DFT results

[SevenNet-l3i5 (machine-learned potential)] monoclinic Mg5Pt2 [C2/c, monoclinic]: volume of the unit cell (28 atoms) = 547.7 Å³
[DFT (r2SCAN)] tetragonal Sr2MgOsO6 [I4/m, tetragonal]: volume of the unit cell = 244.0 Å³, number of atoms in the cell = 20
[DFT (r2SCAN)] rhombohedral Mg2RuZn3 [R-3m, rhombohedral]: volume of the conventional unit cell (hexagonal axes, 18 atoms) = 283.1 Å³, volume per atom = 15.73 Å³
[SCAN] LaScNi2Al2 [P-3m1]: unit cell volume (6 atoms) = 112.1 Å³
[DFT (PBEsol)] monoclinic FeHgO [C2/m, monoclinic]: unit cell volume (Z = 4) = 189.6 Å³, volume per atom = 15.80 Å³
[vdW-DF-cx] cubic K2YO6Cl [Fm-3m, cubic]: cell volume V (Z = 4) = 487.9 Å³
[LAK] monoclinic KSrFe4As4 [C2/m, monoclinic]: volume of the conventional unit cell (20 atoms) = 385.5 Å³
[r²SCAN+rVV10] monoclinic CdAl2Br8 [Pc, monoclinic]: volume of the conventional unit cell (22 atoms) = 682.2 Å³, volume per atom = 31.01 Å³
[PET-OMat-S (machine-learned potential)] monoclinic Fe2Al3Ga [C2, monoclinic]: conventional cell volume (12 atoms) = 155.5 Å³, volume per atom = 12.96 Å³
[DFT (r2SCAN)] NaRbBi2S4 [C2]: conventional cell volume = 471.1 Å³, number of formula units Z = 2
[DFT (r2SCAN)] Fe7Ir [P4/mmm]: unit-cell volume (8 atoms) = 97.76 Å³
[r²SCAN-L] tetragonal MgInSnSb [P4mm, tetragonal]: cell volume (Z = 1) = 104.3 Å³
[rSCAN] rhombohedral CaAl2As2 [R-3m, rhombohedral]: conventional cell volume (hexagonal axes) = 349.1 Å³, number of atoms in the cell = 15
[DFT (r2SCAN)] monoclinic Zn2Si2AsP3 [C2, monoclinic]: cell volume V = 312.0 Å³, number of atoms in the cell = 16
[PET-MAD-S 1.6 (machine-learned potential)] TaNi2B4 [Immm]: unit cell volume = 119.0 Å³, number of formula units Z = 2
[DFT-LDA] tetragonal GeP: cell volume (4 atoms) = 68.74 Å³
[RPBE] Na2SiO3 [Cmc21]: conventional cell volume (Z = 4) = 333.4 Å³
[PET-MAD-S 1.6 (machine-learned potential)] BeCdSnSiP4 [I-4]: volume of the conventional unit cell = 332.6 Å³, number of formula units Z = 2
[PBE+U] Tl2V4O9 [C2/m]: cell volume V (60 atoms) = 855.0 Å³
[DFT (r2SCAN)] rhombohedral Pb4CdS2Se3 [R-3m, rhombohedral]: conventional cell volume (hexagonal axes, Z = 3) = 808.4 Å³
[DFT (PBE)] monoclinic CdSnO3 [C2/m, monoclinic]: cell volume V = 281.8 Å³, number of atoms in the cell = 20
[DFT (r2SCAN)] orthorhombic Y5Ni2Al3 [Cmcm, orthorhombic]: volume of the unit cell (Z = 4) = 917.6 Å³
[DFT (r2SCAN)] CuGa5Se8 [P-4]: conventional cell volume = 334.3 Å³, number of formula units Z = 1, volume per atom = 23.88 Å³
[DFT (r2SCAN)] orthorhombic BaLa3Cu2N4 [Amm2, orthorhombic]: volume of the unit cell (Z = 2) = 365.2 Å³, volume per atom = 18.26 Å³